Calculated properties

At the r²SCAN+U+rVV10 level, trigonal KPbMnBr6 (space group P-31c) shows a calculated direct gap Eg^dir of 0.36 eV and a calculated E_gap with SO coupling of 0.12 eV.

Experimentally, Bi2Mo3O12 (P21/c) has a band gap of 2.88 eV. According to HSE06, α-dibismuth trimolybdenum dodecaoxide has a calculated direct gap Eg^dir of 3.71 eV, a calculated E_gap with SO coupling of 3.46 eV and a calculated minimum direct band gap with spin-orbit coupling of 3.47 eV.

At the r2SCAN level, Na2GeTeO6 (space group P-31c) shows a calculated direct gap Eg^dir of 3.87 eV.

According to r2SCAN, rhombohedral K6PuO6 (space group R-3) has a calculated direct gap Eg^dir of 0.99 eV.